formula  space group  theory  volume of the unit cell [Å³]  number of atoms in the cell
SbGa3Se4Te2  Cm, no. 8  PET-MAD-S 1.6 (machine-learned potential)  594.8  20